Calculated properties

BEEF-vdW predicts that Al$_{8}$AuPd$_{7}$ [Cm] has a unit cell volume of 514.7 Å³ and a number of formula units Z of 2.
r²SCAN+rVV10 predicts that GeV$_{2}$Se$_{5}$ [C2/m] has a unit-cell volume of 710.7 Å³ and a number of formula units Z of 4.
PET-OMat-S (machine-learned potential) gives InCdZnPN$_{4}$ [Pc] a unit-cell volume of 205.3 Å³ and a number of formula units Z of 2.
DFT (r2SCAN) gives PdNiNb$_{2}$Ta$_{2}$ [P4mm] a unit cell volume (6 atoms) of 97.15 Å³.
DFT (r2SCAN) gives MoW$_{3}$C$_{2}$Si$_{2}$ [P3m1] a cell volume V of 102.7 Å³ and a number of atoms in the cell of 8.
DFT-PBEsol predicts that FeCo4Pd3 [I4/mmm] has a cell volume V of 195.8 Å³, a number of atoms in the cell of 16 and a volume per atom of 12.24 Å³.
rev-vdW-DF2+U predicts that Al$_{4}$Ba [I4/mmm] has a unit cell volume of 235.2 Å³ and a number of atoms in the cell of 10.
DFT-PBE gives In$_{2}$CuAu [P$\bar{3}$m1] a volume of the conventional unit cell (4 atoms) of 84.94 Å³.